DFT results

When Cr3S4 (C2/m) is measured, the density is 4.16 g/cm³.
Q: What does r2SCAN meta-GGA give for Cr3S4 (P6_3/m)?
A: The energy above the hull (EAH) is 60 meV atom⁻¹, the cohesive energy per atom is 4.14 eV atom⁻¹, the N(EF) is 0.45 per eV per atom, the unenhanced Sommerfeld coefficient γ is 7.49 mJ/(mol K²) and the calculated density is 3.65 g/cc.

Task: estimate the r2SCAN meta-GGA result for SrCa5O6 (C2/m).
Answer: vibrational entropy S_vib at T = 50 K 7 J/(mol K), vibrational entropy S_vib at T = 100 K 49 J/(mol K), vibrational entropy S_vib at T = 200 K 161 J/(mol K), vibrational entropy S_vib at T = 298 K 256 J/(mol K), vibrational entropy S_vib at T = 600 K 448 J/(mol K) and vibrational entropy S_vib at T = 1000 K 596 J/(mol K)

Q: What does PET-OMat, harmonic, on a structure that the potential relaxed and DFT didn't give for MnNi2Bi (P-3m1)?
A: The upper-to-lower edge frequency ratio of the lowest phonon band gap (machine-learning potential, 1 if no gap) is 1, the vibrational zero-point energy calculated with a machine learning force field is 27.8 meV atom⁻¹ and the vibrational entropy at 298 K by a learned potential is 144.0 J/(mol K).

Task: estimate the r²SCAN, harmonic result for brannerite-type ThTi2O6 (element: Th).
Answer: r2SCAN first phonon gap ω_top/ω_bottom (no gap = 1) 1, r2SCAN zero-point vibrational energy 67.0 meV atom⁻¹, S_vib(298 K, r2SCAN) 177.3 J/(mol K), average vibrational frequency of Th (r2SCAN) 111 cm-1, Th-sublattice mean force constant at the r2SCAN level 277 N/m and RMS displacement of Th along one axis at 0 K (r2SCAN) 0.0324 Å

Q: What does r2SCAN meta-GGA give for Pd3Pt3In (P6_3/m)?
A: The energy above the hull (EAH) is 88 meV atom⁻¹, the cohesive energy per atom is 4.75 eV atom⁻¹, the N(EF) is 1.33 per eV per atom, the unenhanced Sommerfeld coefficient γ is 21.98 mJ/(mol K²), the calculated density is 15.36 g/cc and the formation energy per atom including spin-orbit coupling is -0.204 eV atom⁻¹.

Task: estimate the r²SCAN+rVV10 result for MnSn2Te4 (C2/m).
Answer: vibrational entropy S_vib at T = 50 K 66.5 J/(mol K), vibrational entropy S_vib at T = 100 K 153.3 J/(mol K), vibrational entropy S_vib at T = 200 K 263.9 J/(mol K), vibrational entropy S_vib at T = 298 K 331.1 J/(mol K), vibrational entropy S_vib at T = 600 K 452.2 J/(mol K) and vibrational entropy S_vib at T = 1000 K 541.1 J/(mol K)

Q: What does PBEsol+DMFT give for a (001) film of Fe4Zn3 (about 10 Å thick ({100} on the underlying cubic axes))?
A: The Sommerfeld constant is 65.072 mJ/(mol K²).

Q: What does PBEsol+DMFT give for PdPt3Ni6 (Pm)?
A: The Sommerfeld constant is 111.8 mJ/(mol K²).

Q: What does harmonic phonons (r²SCAN+U, with PBEsol+U's Born charges) give for Ni17O4(AsO6)2(AsO4)4 (P2/m)?
A: The r2SCAN+U vibrational entropy S_vib at 298 K is 946 J/(mol K), the CV at 298 K (harmonic, r²SCAN+U) is 1023 J/(mol K), the wavenumber of the softest cell-doubling mode from r²SCAN+U (negative when imaginary) is 60 cm-1, the first phononic bandgap edge ratio f_upper/f_lower from r2SCAN+U (1 when there is no gap) is 1.08, the r2SCAN+U maximum zone-center phonon frequency without the nonanalytic correction is 858 cm-1 and the lowest phonon frequency ω_min in r2SCAN+U (negative if imaginary, otherwise set to 0) is 0 cm-1.

Q: What does r2SCAN meta-GGA give for Ag3Sn with 2/18 substitution of Ag atoms by Cu?
A: The ΔV/V on formation from the elements is -5.39 %, the enthalpy of formation is 0.00972 eV/atom and the reaction energy for formation from competing phases is 0.027 eV/atom.

Task: estimate the PBEsol+DMFT result for Sr2CoAl (R3m).
Answer: Sommerfeld constant 10.340 mJ/(mol K²)

Task: estimate the r²SCAN+U result for AgNiPd2O6 (C2/m).
Answer: N(EF) 0.04 per eV per atom, unenhanced Sommerfeld coefficient γ 0.9 mJ/(mol K²) and calculated density 6.00 g/cc

Q: What does r2SCAN meta-GGA give for CdSnPSb (I212121)?
A: The lowest zone-center optical phonon frequency (negative if imaginary) is 44.94 cm-1, the orientation-averaged linear thermal expansion coefficient αL(300 K) is 5.374 ppm/°C, the average Grüneisen parameter at 300 K is 0.634, the heat capacity Cp at 300 K is 94.52 J/(mol K) and the absolute entropy at 298.15 K is 156.64 J/(mol K).

Q: What does r2SCAN meta-GGA give for half-Heusler DyNiSb?
A: The Cv(50 K) is 25.2 J/(mol K), the Cv(100 K) is 53.7 J/(mol K), the Cv(200 K) is 68.7 J/(mol K), the Cv(298 K) is 72.0 J/(mol K), the Cv(600 K) is 74.1 J/(mol K) and the Cv(1000 K) is 74.7 J/(mol K).

Q: What does r2SCAN meta-GGA give for FeCo7Ir2 (P-1)?
A: The energy above the hull (EAH) is 52 meV atom⁻¹, the cohesive energy per atom is 5.20 eV atom⁻¹, the N(EF) is 0.66 per eV per atom, the unenhanced Sommerfeld coefficient γ is 15.5 mJ/(mol K²), the calculated density is 11.93 g/cc and the formation energy per atom including spin-orbit coupling is 0.002 eV atom⁻¹.

Task: estimate the r2SCAN meta-GGA result for RhZnAl2 (I-4m2).
Answer: energy above the hull (EAH) 86 meV atom⁻¹, cohesive energy per atom 4.10 eV atom⁻¹, N(EF) 0.25 per eV per atom, unenhanced Sommerfeld coefficient γ 2.36 mJ/(mol K²) and calculated density 6.65 g/cc